[r²SCAN] Ba3(VO)2(PO4)4 (space group P-1): gap slope with pressure = 27.6 meV/GPa, calculated gap slope with log volume = -1.54 eV, calculated least direct gap slope with log volume = -1.50 eV, hydrostatic bulk modulus = 55.8 GPa
[GGA-PBEsol] In3Al2P5 (space group I-4m2) (remark: doubtful): static dielectric constant = 12.4
[r2SCAN+U] CsMn3O6 (space group C2/m): Neel temperature = 83 K, mean field temperature = 177 K, Curie Weiss temperature = 13 K, magnon bandwidth = 40 meV, fastest magnon speed = 4.3 km/s, slowest magnon speed = 0.59 km/s
[r2SCAN with HSE06 band edges] Li2CaGeO4 (space group I-42m), Ni on Li's site: emission width at 300 K (hole capture at charge 0) = 0.67 eV
[GGA-PBEsol] Rb3KNa2Li2Te4 (space group Fmm2): volume = 33.6 Å³/atom
[r²SCAN] V8Mn5Al3 (space group R3m): bulk modulus = 96 GPa
[M11-L] LiRuNiGa (space group F-43m): density of states within about 0.4 eV of the Fermi level = 0.613 states/eV per atom
[r2SCAN with HSE06 band edges] AgCd2AlS4 (space group I-42m), silver vacancy (V_Ag) (remark: further charges may be stable): transition level above valence band (+1/0) = 0.08 eV, transition level below conduction band (+1/0) = 2.39 eV, transition level above valence band (0/-1) = 0.23 eV, transition level below conduction band (0/-1) = 2.24 eV
[WC] VOCl, sheet, +1.2% biaxial strain in its plane: work function = 5.35 eV
[HSE12s] LaMo2Ga2C (space group P4/mmm), in the unit cell of LaMo2Si2C: lowest optical phonon at the zone centre (negative if imaginary) = 140.7 cm⁻¹
[r²SCAN] Nb6C2N (space group P-3m1): interband ε2 (3 eV) = 18, interband ε2 (5 eV) = 12
[r²SCAN] Sc4ZrN5 (space group I4/m), -0.5% biaxial strain in the (100) plane: calculated band gap = 0.00 eV
[G0W0+BSE] AuBO2 (space group Cc): binding energy of the lowest direct exciton = 0.505 eV
[r2SCAN with HSE06 band edges] SbO2F (space group Cc), fluorine self-interstitial (F_i), assuming phase equilibrium with the bulk decomposition products (remark: further charges may be stable): formation energy with Fermi level in mid gap = 2.75 eV
[r²SCAN] Ca2YMg5 (space group I4/mmm): colour CIELAB (L*) = 83, colour CIELAB (a*) = 1, colour CIELAB (b*) = 4, colour CIELAB (C*) = 5
[r2SCAN+rVV10] Na3CeZr2Te6 (space group C2/m): formation energy = -1.22 eV/atom
[r2SCAN+SOC] Na6Be8O11 (space group P-1), conduction electrons: Seebeck coefficient at 300 K (doping 1e+18 per cm³) = -424 μV/K, Seebeck coefficient at 300 K (doping 1e+19 per cm³) = -232 μV/K, Seebeck coefficient at 300 K (doping 1e+20 per cm³) = -79 μV/K
[r²SCAN] HfTiAs (space group I4/mmm): volume = 17.2 Å³/atom
[r2SCAN+rVV10] Ba4Se2IBr (space group P2/m): unscreened plasma energy of free electrons = 3.41 eV, least unscreened plasma energy over polarisations = 3.31 eV, lowest plasmon = 1.87 eV, width of clear window above plasmon = 1.99 eV, sunlight absorbed by an opaque piece = 55 %, daylight through a 10 nm film = 93 %
[r2SCAN with HSE06 band edges] Ag2CdZn3Ga2S8 (space group P1), lithium at the cadmium position (Li_Cd), defect formation energy minimized over growth conditions (remark: further charges may be stable): formation energy with Fermi level at valence band top (charge +1) = 1.22 eV, formation energy with Fermi level at valence band top (charge 0) = 0.95 eV, formation energy with Fermi level at valence band top (charge -1) = 1.35 eV
[LDA] ScPtNiCu (space group Pmmm): formation energy = -0.68 eV/atom
[r²SCAN] Ca2AlSn (space group P21/m): mean interband ε2 from 800 to 2500 nm = 9.7
[r2SCAN+rVV10 shifted to the HSE06 gap] RbPaBr5 (space group C2/c): refractive index at long wavelengths = 1.77, electronic permittivity = 3.13, refractive index at 589 nm = 1.80, birefringence at long wavelengths = 0.058, birefringence at 589 nm = 0.063, Abbe number = 35
[r2SCAN+rVV10 with HSE06 band edges] tetragonal CuAlS2(110)/monoclinic As2Te3(201) heterojunction: valence offset (film less substrate) = -0.389 eV, conduction offset (film less substrate) = 2.08 eV
[r2SCAN+SOC] K2LiGeCl5 (space group Cmc21): valence spin splitting = 1 meV, conduction spin splitting = 3 meV
[r2SCAN+rVV10] Cs3Bi2 (space group C2/c): magnetic moment = 0.20 μB/atom
[r²SCAN] Pd4PtCu4 (space group I4/mmm): states at Fermi level with spin-orbit coupling = 0.60 per eV per atom
[PBEsol on HSE06 bands] InS (space group Pnnm), conduction electrons: conductivity mass at 300 K (a) = 0.73 m_e, conductivity mass at 300 K (b) = 0.23 m_e, conductivity mass at 300 K (c) = 0.48 m_e
[r²SCAN] HfZr3C2S2 (space group P3m1): bulk modulus = 175 GPa
[r2SCAN+rVV10] tetragonal CuGaSe2(110)/orthorhombic MoO3(100) interface: work of separation = 0.424 J/m², shortest distance across = 1.96 Å, interface dipole = -1.46 eV
[r²SCAN] DyTa7O19 (space group P-6c2): shear modulus = 58.1 GPa, Young's modulus = 159 GPa, Poisson ratio = 0.37, density = 8.67 g/cm³, hydrostatic bulk modulus = 202 GPa, universal anisotropy index = 2.9
[r2SCAN+rVV10] Ba2AuHfSe5 (space group Cmc21): band centre from the Fermi level (filled shells, Se 4p) = -2.42 eV